DFT results

According to DFT-r2SCAN, Li4Y3ThS8 (space group #166) has a luminous transmittance of a 10 nm thick film of 94 %, a spectral extent of optical hyperbolicity of 0.00 eV and an average interband ε₂ between 800 and 2500 nm of 0.41.
According to DFT-r2SCAN, CaHf3N4 (space group #194) has a luminous transmittance of a 10 nm thick film of 78 %, a spectral extent of optical hyperbolicity of 0.22 eV and an average interband ε₂ between 800 and 2500 nm of 14.
According to r2SCAN+rVV10, C16H8Br4I3S12 (space group #2) has a luminous transmittance of a 10 nm thick film of 77 %, a spectral extent of optical hyperbolicity of 0.12 eV and an average interband ε₂ between 800 and 2500 nm of 1.4.
At the DFT-r2SCAN level, CaAuIn (space group #187) shows a luminous transmittance of a 10 nm thick film of 38 %, a spectral extent of optical hyperbolicity of 0.00 eV and an average interband ε₂ between 800 and 2500 nm of 19.
At the DFT-r2SCAN level, Sr2AgZn (space group #38) shows a luminous transmittance of a 10 nm thick film of 49 %, a spectral extent of optical hyperbolicity of 0.00 eV and an average interband ε₂ between 800 and 2500 nm of 35.